Computed values

| Formula | Space group | Method | Result |
|---|---|---|---|
| CdZn3Te4 | Amm2 | PET-MAD-S 1.6 (machine-learned potential) | volume of the conventional unit cell 482.0 Å³; number of atoms in the cell 16 |
| Mo1 Rh1 Ta2 | P4/mmm | DFT-r2SCAN | cell volume V (Z = 1) 65.08 Å³ |
| SrMnO2 | P2/m | r2SCAN+U | unit cell volume 165.5 Å³; number of formula units Z 3 |
| NHS2F6 | P1 | rev-vdW-DF2 | volume of the unit cell 147.7 Å³; number of atoms in the cell 10; volume per atom 14.77 Å³ |
| AlB2-type CrB2 | P6/mmm | DFT-PBEsol | conventional cell volume (3 atoms) 22.41 Å³ |
| Br7 Cl1 Hf1 Zr1 | P1 | PET-OMAD-S+D3(BJ) (machine-learned potential) | conventional cell volume 290.6 Å³; number of formula units Z 1 |
| Pt1 Si1 Zn1 | Pnma | DFT-r2SCAN | unit cell volume (Z = 4) 181.9 Å³; volume per atom 15.16 Å³ |
| Pb2 Rb2 Se4 Sr1 | C2/m | SevenNet-l3i5 (machine-learned potential) | volume of the conventional unit cell 669.4 Å³; number of formula units Z 2 |
| Ca1 O6 Ru1 Sr2 | I4/m | DFT (LDA) | volume of the conventional unit cell (20 atoms) 257.1 Å³ |
| In1 Te3 V1 | P2₁/m | r2SCAN+rVV10 | unit-cell volume (Z = 4) 612.6 Å³ |
| InGaTe3 | P63/mmc | DFT-PBEsol | cell volume 314.4 Å³; number of formula units Z 2 |
| Cr1 K1 Se2 | R3m | DFT-r2SCAN | volume of the unit cell (hexagonal axes, Z = 3) 283.2 Å³ |
| Li2CdSiS2Se2 | Cc | DFT-r2SCAN | cell volume V (Z = 4) 708.2 Å³ |
| As2 Cs2 Pt1 | Cmcm | DFT-PBE | cell volume 686.2 Å³; number of formula units Z 4 |
| Cu5 Eu1 K1 Pd5 | Cmm2 | PET-OMat-S (machine-learned potential) | unit cell volume (Z = 2) 418.7 Å³; volume per atom 17.45 Å³ |
| Ag4 Al2 Y3 | C2/m | r2SCAN+SOC | unit-cell volume (Z = 2) 391.6 Å³ |
| SnSiN2 | Ima2 | PET-OMat-S (machine-learned potential) | unit cell volume 207.6 Å³; number of formula units Z 4 |
| C1 Ge1 Si1 Ti1 | P3m1 | DFT-PBEsol | volume of the unit cell 62.87 Å³; number of atoms in the cell 4 |
| Ta3Sb2O10F | R3 | r2SCAN+rVV10 | unit cell volume (hexagonal axes) 717.6 Å³; number of formula units Z 3 |
| Ga2 N1 P1 | R3m | PET-OMat-S (machine-learned potential) | cell volume V (hexagonal axes, Z = 3) 193.6 Å³ |
| Ga1 In5 P6 | C2/m | DFT-PBEsol | cell volume V (24 atoms) 477.9 Å³; volume per atom 19.91 Å³ |
| O5 Sc2 Sn1 | Pbcn | r2SCAN+rVV10 | cell volume V 388.8 Å³; number of formula units Z 4 |
| Ca1 Cu1 O2 | P2₁/m | r2SCAN+U | volume of the unit cell 98.40 Å³; number of formula units Z 2; volume per atom 12.30 Å³ |
| As1 Te1 U1 | I4/mmm | DFT-PBEsol | unit cell volume (Z = 4) 282.8 Å³ |
| Cs2 Pu1 Te4 Zn2 | C2/m | r2SCAN+rVV10 | cell volume 642.6 Å³; number of formula units Z 2 |
| C4 Hf1 Nb1 Ta1 W1 | Cm | DFT-r2SCAN | conventional cell volume 179.5 Å³; number of atoms in the cell 16 |
| Bi1 In4 Ni1 | P4/mmm | r2SCAN+rVV10 | unit cell volume (6 atoms) 149.4 Å³ |
| In2 P2 S6 | Pc | r2SCAN+rVV10 | unit cell volume 478.0 Å³; number of atoms in the cell 20 |
| beta-mercuric sulfide | F4̄3m | DFT (LDA) | unit cell volume 193.9 Å³; number of atoms in the cell 8 |
| Ba1 Ca1 Mo2 O8 | I4̄ | DFT-PBEsol | unit cell volume (24 atoms) 350.2 Å³ |
| tristrontium diarsenide | I4̄2d | r2SCAN+rVV10 | unit cell volume 2558 Å³; number of atoms in the cell 80 |
| cubic calcium ruthenium trioxide | Pm3̄m | SevenNet-0 (machine-learned potential) | cell volume (Z = 1) 60.87 Å³ |